DFT results

[r2SCAN0] Pb5ZnS5Te in #8: unit cell volume = 668.6 Å³, number of formula units Z = 2
[EAM (force field)] Fe2CoNi in #160: unit cell volume (hexagonal axes) = 135.9 Å³, number of formula units Z = 3
[PBEsol] Pb3ZnTe4 in P-43m: unit cell volume = 327.9 Å³, number of formula units Z = 1
[r2SCAN] Y3Pd2Al in #123: unit cell volume = 133.3 Å³, number of atoms in the cell = 6
[SevenNet-l3i5 (machine-learned potential)] CuAuTe2 in #156: unit cell volume = 109.3 Å³, number of formula units Z = 1
[r2SCAN] Li2PbThS4 in #10: unit cell volume = 182.3 Å³, number of atoms in the cell = 8, volume per atom = 22.79 Å³
[PBE+D3(BJ)] zincblende InAs in #216: unit cell volume = 231.2 Å³, number of atoms in the cell = 8
[r2SCANh] HgCdSeS in R3m: unit cell volume (hexagonal axes) = 326.8 Å³, number of formula units Z = 3
[r2SCAN] Sc2GeAs in Cmcm: unit cell volume = 318.6 Å³, number of formula units Z = 4
[HSE06] Ga2HfSe4 in P3m1: unit cell volume (7 atoms) = 197.9 Å³
[r2SCAN] Sc5SiS4 in I4/m: unit cell volume (Z = 2) = 366.0 Å³, volume per atom = 18.30 Å³
[PBEsol] AuS2 in #205: unit cell volume (12 atoms) = 227.3 Å³
[r2SCAN] Rb3YV2O8 in #164: unit cell volume (14 atoms) = 244.6 Å³
[r2SCAN] Cd2CoPtN in #123: unit cell volume (Z = 1) = 75.72 Å³, volume per atom = 15.14 Å³
[r2SCAN] Li2MgGa in #216: unit cell volume = 273.1 Å³, number of atoms in the cell = 16
[r2SCAN] KCrO2 in #194: unit cell volume (Z = 2) = 95.36 Å³
[PBEsol] KInS2 in #33: unit cell volume (Z = 4) = 443.2 Å³
[r2SCAN] Y3RhAg2In3 in P-62m: unit cell volume = 202.4 Å³, number of formula units Z = 1
[SevenNet-0 (machine-learned potential)] Sr2CuAu3Sn4 in #1: unit cell volume = 254.0 Å³, number of formula units Z = 1
[AM05] ordered PbS0.4Se0.6 in #139: unit cell volume (20 atoms) = 549.9 Å³, volume per atom = 27.50 Å³
[PBEsol] TaTiMo2 in #10: unit cell volume = 63.66 Å³, number of formula units Z = 1
[r2SCAN] Sc2SiS in #63: unit cell volume = 286.6 Å³, number of formula units Z = 4
[PET-OMat-S (machine-learned potential)] AuZn in #227: unit cell volume (Z = 8) = 264.4 Å³
[EAM (force field)] NiCu2 in Fm-3m: unit cell volume = 169.4 Å³, number of atoms in the cell = 12
[PBEsol] Nb3MoRu2 in Cmmm: unit cell volume (12 atoms) = 188.5 Å³
[rVV10] BiSb2GaTe6 in #8: unit cell volume (Z = 2) = 684.4 Å³
[PBEsol] scheelite SrWO4 in #88: unit cell volume (Z = 4) = 347.8 Å³
[PBEsol] CsAg3Se2 in #12: unit cell volume (24 atoms) = 600.2 Å³
[r2SCAN] La2Cu4Zn3Ga in #115: unit cell volume (Z = 1) = 181.7 Å³
[r2SCAN+U] CrVO3 in #1: unit cell volume = 198.8 Å³, number of atoms in the cell = 20, volume per atom = 9.940 Å³
[PBE0] thorite (ThSiO4): unit cell volume (24 atoms) = 321.6 Å³, volume per atom = 13.40 Å³
[r2SCAN+rVV10] RbKZrO3 in Cc: unit cell volume (Z = 4) = 441.8 Å³